Simulation summary

Formula, Space group, Functional, Result
Y2Ni2Sn3, Cmcm, r²SCAN, bare intraband plasma frequency ħω_p 2.53 eV; lowest principal unscreened plasma frequency 2.33 eV; lowest plasmon energy 14.32 eV; solar energy absorption of an opaque layer 48 %; visible light transmittance of a 10 nm film 27 %; hyperbolic bandwidth 0.00 eV
Ta3MoCr8, P3m1, r²SCAN, bare intraband plasma frequency ħω_p 2.80 eV; lowest plasmon energy 10.23 eV; solar energy absorption of an opaque layer 38 %; visible light transmittance of a 10 nm film 10 %; hyperbolic bandwidth 0.00 eV; average interband ε₂ between 800 and 2500 nm 50
VWMo, Amm2, r²SCAN, bare intraband plasma frequency ħω_p 6.37 eV; lowest principal unscreened plasma frequency 5.91 eV; lowest plasmon energy 10.96 eV; localised surface plasmon Q factor (−ε1/ε2) for 633 nm light 0.05; solar energy absorption of an opaque layer 35 %; visible light transmittance of a 10 nm film 16 %
LaNiSi3, I4mm, r²SCAN, bare intraband plasma frequency ħω_p 4.54 eV; lowest principal unscreened plasma frequency 2.48 eV; lowest plasmon energy 15.85 eV; solar energy absorption of an opaque layer 41 %; visible light transmittance of a 10 nm film 18 %; hyperbolic bandwidth 0.00 eV